1. alpha-MoCl₂: r2SCAN+U+rVV10 shifted to the HSE06 gap refractive index at 589 nm (along a) 2.61, refractive index at 589 nm (along b) 2.53, refractive index at 589 nm (along c) 2.53
2. monoclinic SrLaCrSnO₆ in Pc, No. 7: r2SCAN+U shifted to the HSE06 gap refractive index at 589 nm (perpendicular to the ab plane) 2.06, refractive index at 589 nm (along b) 2.06, refractive index at 589 nm (along a) 2.08
3. monoclinic CsK₂TlI₄ in P2/m, No. 10: r2SCAN+rVV10 shifted to the HSE06 gap refractive index at 589 nm (nearly perpendicular to the bc plane) 1.91, refractive index at 589 nm (along b) 1.92, refractive index at 589 nm (at 9° from c) 1.94
4. orthorhombic Ca₂ZnMnO₅ in Cmc2₁, No. 36: r2SCAN+U shifted to the HSE06 gap refractive index at 589 nm (along a) 2.35, refractive index at 589 nm (along b) 2.27, refractive index at 589 nm (along c) 2.12
5. hexagonal CaGa₂As₂ in P6₃/mmc, No. 194: r2SCAN shifted to the HSE06 gap refractive index at 589 nm (across c) 3.97, refractive index at 589 nm (along c) 3.98
6. orthorhombic U(PO₄)Cl in Cmcm, No. 63: r2SCAN+U shifted to the HSE06 gap refractive index at 589 nm (along a) 1.97, refractive index at 589 nm (along b) 1.86, refractive index at 589 nm (along c) 1.81
7. monoclinic CsCuCdO₂ in P2/c, No. 13: r2SCAN shifted to the HSE06 gap refractive index at 589 nm (nearly perpendicular to the bc plane) 2.01, refractive index at 589 nm (along b) 2.07, refractive index at 589 nm (at 6° from c) 2.19
8. orthorhombic FrCuUSe₃ in Cmcm, No. 63: r2SCAN+rVV10 shifted to the HSE06 gap refractive index at 589 nm (along a) 2.69, refractive index at 589 nm (along b) 2.31, refractive index at 589 nm (along c) 2.89
9. monoclinic LaAlTe₃ in C2/m, No. 12: r2SCAN+rVV10 shifted to the HSE06 gap refractive index at 589 nm (at 23° from c) 3.38, refractive index at 589 nm (along b) 3.51, refractive index at 589 nm (at 24° from a) 3.56
10. rhombohedral KTaI₃Cl₃ in R3m, No. 160: r2SCAN+rVV10 shifted to the HSE06 gap refractive index at 589 nm (across c) 2.84, refractive index at 589 nm (along c) 2.35
11. V2Mo2O11 in R-3m: r2SCAN+rVV10 shifted to the HSE06 gap refractive index at 589 nm (across c) 3.31, refractive index at 589 nm (along c) 3.16
12. orthorhombic Lu₂O₂(CO₃) in Fmm2, No. 42: r2SCAN shifted to the HSE06 gap refractive index at 589 nm (along a) 1.83, refractive index at 589 nm (along b) 1.90, refractive index at 589 nm (along c) 1.93
13. InNpO4 in Cmmm: r2SCAN shifted to the HSE06 gap refractive index at 589 nm (along a) 2.21, refractive index at 589 nm (along b) 1.96, refractive index at 589 nm (along c) 2.50
14. triclinic C₃₂H₂₄Cl₂Cu₂N₄O₆ in P-1, No. 2: r2SCAN+rVV10 shifted to the HSE06 gap refractive index at 589 nm (at 54° from b) 1.53, refractive index at 589 nm (at 46° from a) 1.94, refractive index at 589 nm (at 36° from c) 2.06
15. monoclinic Fe₄GeO₈ in C2/m, No. 12: r2SCAN+U shifted to the HSE06 gap refractive index at 589 nm (at 53° from c) 2.16, refractive index at 589 nm (at 20° from a) 2.18, refractive index at 589 nm (at 12° from b) 2.27
16. HgBeTe2 in Pna21: r2SCAN+rVV10 shifted to the HSE06 gap refractive index at 589 nm (along a) 3.35, refractive index at 589 nm (along b) 3.58, refractive index at 589 nm (along c) 3.55
17. monoclinic ErBiCl₆ in C2, No. 5: r2SCAN+rVV10 shifted to the HSE06 gap refractive index at 589 nm (perpendicular to the ab plane) 1.92, refractive index at 589 nm (along a) 1.98, refractive index at 589 nm (along b) 1.99
18. Li2CdZnF6 in R3: r2SCAN shifted to the HSE06 gap refractive index at 589 nm (across c) 1.50, refractive index at 589 nm (along c) 1.49
19. orthorhombic NiS₂ in Pnnm, No. 58: r2SCAN shifted to the HSE06 gap refractive index at 589 nm (along a) 3.77, refractive index at 589 nm (along b) 3.38, refractive index at 589 nm (along c) 3.41
20. monoclinic Ca₂Rh₃O₈ in C2/m, No. 12: r2SCAN shifted to the HSE06 gap refractive index at 589 nm (at 21° from b) 1.96, refractive index at 589 nm (at 38° from a) 1.95, refractive index at 589 nm (at 25° from c) 2.56
21. monoclinic C₁₀H₈Br₂N₂Zn in C2/c, No. 15: r2SCAN+rVV10 shifted to the HSE06 gap refractive index at 589 nm (at 24° from c) 1.64, refractive index at 589 nm (along b) 1.93, refractive index at 589 nm (at 13° from a) 2.08
22. hexagonal Sb₅O₇I in P-62c, No. 190: r2SCAN+rVV10 shifted to the HSE06 gap refractive index at 589 nm (across c) 2.31, refractive index at 589 nm (along c) 2.30 [expt.: Sb5O7I (2MC (alpha), P21/c): refractive index 2.25 (n1, first main vibration direction in the a-c plane)]
23. tetragonal MgBeSi₂As₄ in I-4, No. 82: r2SCAN shifted to the HSE06 gap refractive index at 589 nm (across c) 3.41, refractive index at 589 nm (along c) 3.50
24. monoclinic Tl₃Tm₂YS₆ in C2/m, No. 12: r2SCAN+rVV10 shifted to the HSE06 gap refractive index at 589 nm (along a) 2.73, refractive index at 589 nm (along b) 2.73, refractive index at 589 nm (perpendicular to the ab plane) 2.84